MS2 predicts that rhombohedral chromium(III) fluoride (CrF3) (space group R-3c, rhombohedral) has a m_spin(Cr) of 2.35 μ_B. Measurements on it find an ordered moment of 3 μB (rhombohedral VF3 type, for Cr, neutron diffraction).

DFT-r2SCAN predicts that a lithium–indium defect pair (Li_Ga–In_Ga) in β-gallium oxide has an E(0/−1) - E_VBM of 0.52 eV and an E(−1/−2) - E_VBM of 0.92 eV.

DFT-r2SCAN gives monoclinic Sc4GeAs2S (space group P2/m, monoclinic) an EFG tensor eigenvalue Vzz for Ge of 2.00 ×10²¹ V/m², an electric field gradient asymmetry η at the germanium nucleus of 1, an absolute value of the nuclear quadrupole coupling constant of germanium of 9.50 MHz, a maximum germanium nuclear quadrupole resonance (NQR) frequency of 1.45 MHz, an EFG tensor eigenvalue Vzz for S of -0.93 ×10²¹ V/m² and an electric field gradient asymmetry η at the sulfur nucleus of 0.60.

DFT-r2SCAN predicts that orthorhombic Rh2V3Nb3 (space group Pmm2, orthorhombic) has a maximum ρλ over the transport axes of 15.9 ×10⁻¹⁶ Ω m².

DFT-r2SCAN gives hexagonal PdNiLa2P2 (space group P-6m2, hexagonal) a formation energy from the elements of -1.33 eV/atom.

MACE-MPA-0 (machine-learned potential) predicts that rhombohedral Zn2CdCaTe4 (space group R3m, rhombohedral) has a frequency of the lowest Γ-point optical mode (negative values denote imaginary frequencies) of 15.89 1/cm.

DFT-HSE06 predicts that hydrogen at an interstitial site (H_i) in hexagonal AgDy3GeS7 (space group P63, hexagonal) (remark: 4f levels left out) has an E(+1/−1) - E_VBM of 1.60 eV and an E_CBM - E(+1/−1) of 1.33 eV.

r²SCAN+rVV10 predicts that C5H3ClCuN2O2 (space group Pbcm) has a CBM effective mass of 4.90 mₑ.